First-principles data

hexagonal Al<sub>5</sub>C<sub>3</sub>N(0001) deposited on cubic PbSe(111) by r²SCAN+rVV10 with HSE06 band edges -> valence offset (film less substrate) -0.886 eV
hexagonal Li<sub>3</sub>As(10-10) deposited on cubic Si(111), coincidence cell 3 by r²SCAN+rVV10 with HSE06 band edges -> valence offset (film less substrate) -0.0396 eV, conduction offset (film less substrate) -0.0736 eV
orthorhombic SrH<sub>2</sub>(001) deposited on cubic CdS(110) by r²SCAN+rVV10 with HSE06 band edges -> valence offset (film less substrate) -0.0772 eV, conduction offset (film less substrate) 2.02 eV
rock-salt KH(110) deposited on tetragonal CuGaS<sub>2</sub>(101) by r²SCAN+rVV10 with HSE06 band edges -> valence offset (film less substrate) -0.443 eV, conduction offset (film less substrate) 1.88 eV
P4/nmm NdOBr(001) on F-43m ScAuSn(100) by r²SCAN+rVV10 with HSE06 band edges (remark: 4f levels left out) -> valence offset (film less substrate) -4.24 eV, conduction offset (film less substrate) 1.10 eV
tetragonal AgInS<sub>2</sub>(103) deposited on tetragonal AgGaS<sub>2</sub>(103) by DFT-HSE06 (remark: not checked against measurements) -> valence offset (film less substrate) 0.03 eV, conduction offset (film less substrate) -0.79 eV
orthorhombic SrCaGe(001) deposited on hexagonal CdSe(10-10) by r²SCAN+rVV10 with HSE06 band edges -> valence offset (film less substrate) 1.62 eV, conduction offset (film less substrate) 1.02 eV
rock-salt MgO(100) deposited on anti-Ruddlesden-Popper Ca<sub>4</sub>P<sub>2</sub>O(001), coincidence cell 2 by r²SCAN+rVV10 with HSE06 band edges -> valence offset (film less substrate) -2.56 eV, conduction offset (film less substrate) 2.10 eV
cubic CaTe(100) deposited on tetragonal HfO<sub>2</sub>(001) by r²SCAN+rVV10 with HSE06 band edges -> valence offset (film less substrate) 3.97 eV, conduction offset (film less substrate) -0.311 eV
rhombohedral MgTiO<sub>3</sub>(0001) deposited on rhombohedral Ga<sub>2</sub>O<sub>3</sub>(0001) by r²SCAN+rVV10 with HSE06 band edges -> valence offset (film less substrate) -0.75 eV, conduction offset (film less substrate) -0.12 eV
cubic RbCl(110) deposited on zircon-type HfSiO<sub>4</sub>(100), coincidence cell 3 by r²SCAN+rVV10 with HSE06 band edges -> valence offset (film less substrate) 0.756 eV, conduction offset (film less substrate) -0.242 eV
cubic HfPdSn(110) deposited on tetragonal InGaP<sub>2</sub>(112) [zincblende (110)] by r²SCAN+rVV10 with HSE06 band edges -> valence offset (film less substrate) 0.437 eV, conduction offset (film less substrate) -0.763 eV